{"compound": "Rb2Dy2US6", "space_group": "C2/m", "method": "r²SCAN+rVV10", "conventional cell volume [Å³]": 646.4, "number of formula units Z": 2, "volume per atom [Å³]": 29.38}